Simulation summary

Formula & Space group & System & Theory & Remark & Result \\
\hline
Ag2PSe3 & P212121 & self-trapped hole & r²SCAN & no self-trapped carrier was found & self-trapping energy 0.00 eV \\
BaAuSb$_{3}$ & P2$_{1}$/m & - & r2SCAN+rVV10 & - & mean atomic volume 29.2 Å^3/atom \\
Ba3Mg2Cu2P4 & P-3m1 & - & r2SCAN+SOC & The undoped crystal's own electrons and holes change the coefficient by 10 μV/K or more up to 10¹⁸ per cm³ at 300 K, up to 10¹⁹ at 600 K and up to 10²⁰ at 900 K, and the second set's often at heavier doping and lower temperature too. Those values hang on the gap, and on giving electrons and holes the same relaxation time. r2SCAN usually makes a gap too narrow. HSE06 gives these bands a gap of 0.72 eV & undoped Seebeck coefficient at 300 K in the density-of-states scattering model 377 uV/K; undoped Seebeck coefficient at 600 K in the density-of-states scattering model 222 uV/K; undoped Seebeck coefficient at 900 K in the density-of-states scattering model 162 uV/K \\
Cu$_{2}$HgGeSe$_{3}$S & Cm & n-type conduction & HSE06+SOC & - & Seebeck coefficient α for a doping density of 1e+18/cm³ at 300 K -196 uV/K; Seebeck coefficient α for a doping density of 1e+19/cm³ at 300 K -63 uV/K; Seebeck coefficient α for a doping density of 1e+20/cm³ at 300 K -38 uV/K \\